Calculated properties

Compound & Method & Remark & Result & observed \\
\hline
Ge(111)/NiGa interface & r2SCAN with HSE06 band edges & this method failed its lab check & electron barrier height 0.53 eV; hole barrier height 0.13 eV & - \\
P-6m2 WN(10-10) on F-43m ScPtSb(100) & r2SCAN+rVV10 with HSE06 band edges & this method failed a lab check: a barrier's change between two metals on one substrate & electron barrier height 1.02 eV; hole barrier height -0.243 eV & - \\
Fm-3m TaC(100) on I-4 Cu2ZnGeTe4(001) & r2SCAN+rVV10 with HSE06 band edges & this method failed a lab check: a barrier's change between two metals on one substrate & electron barrier height 0.0127 eV; hole barrier height 0.377 eV & - \\
TbMg(100) contact to triclinic HfZrO$_{4}$(001) [baddeleyite (001)] & r2SCAN+rVV10 with HSE06 band edges & this method failed a lab check: a barrier's change between two metals on one substrate; 4f levels left out & electron barrier height 0.84 eV; hole barrier height 4.53 eV & - \\
a-Si$_{0.8}$Ti$_{0.2}$O$_{2}$ deposited on GaN & r2SCAN with hybrid band edges & a learned potential made the glass; this method failed a lab check: barrier for electrons & conduction-band edge of Si$_{0.8}$Ti$_{0.2}$O$_{2}$ above that of GaN 2.22 eV & - \\
3C-SiC(100)/NiAl interface & r2SCAN with HSE06 band edges & this method failed its lab check & electron barrier height 0.58 eV; hole barrier height 1.64 eV & NiAl on SiC (6H): Schottky barrier for holes 1.37 eV (p-type, I-V) \\
ZrIr$_{3}$(100) contact to SrSnO$_{3}$(010) & r2SCAN+rVV10 with HSE06 band edges & this method failed a lab check: a barrier's change between two metals on one substrate & electron barrier height 0.60 eV; hole barrier height 2.98 eV & - \\
Zr$_{2}$Ni(101) contact to YF$_{3}$(010) & r2SCAN+rVV10 with HSE06 band edges & this method failed a lab check: a barrier's change between two metals on one substrate & electron barrier height 2.60 eV; hole barrier height 7.72 eV & - \\